Computed values

Hf2N [P42/mnm] was studied in PBEsol, where its cell volume V (6 atoms) equals 90.08 Å³.
Within MACE-MPA-0 (machine-learned potential), Li2InAlSe4 [No. 82] is found to have a unit cell volume of 405.1 Å³ and a number of formula units Z of 2.
Within r2SCAN+rVV10, RbSrLaI6 [No. 149] is found to have a conventional cell volume of 473.3 Å³ and a number of formula units Z of 1.
Within r2SCAN, CeNiH4 [No. 11] is found to have a unit cell volume of 222.2 Å³ and a number of atoms in the cell of 24.
Li2ZrO3 [C2/c] was studied in r2SCAN, where its conventional cell volume (Z = 4) equals 286.6 Å³ and its volume per atom equals 11.94 Å³.
ordered Cd0.5Zn0.5S [No. 115] was studied in PET-OMAD-S (machine-learned potential), where its cell volume equals 87.35 Å³, its number of atoms in the cell equals 4 and its volume per atom equals 21.84 Å³.
Bi2S3 [No. 166] was studied in HSE06+D3, where its volume of the conventional unit cell (hexagonal axes) equals 371.2 Å³ and its number of atoms in the cell equals 15.
Y3GeC [No. 221] was studied in TM, where its cell volume V equals 109.3 Å³ and its number of formula units Z equals 1.